Compound, Symmetry, Theory, Hole mass in the heaviest direction [m_e], Hole density of states mass [m_e], Effective density of valence states at 300 K [per cm³]
Ba3ZrRu2O9, P63/mmc, HSE06, 2.5, 1.4, 4e+19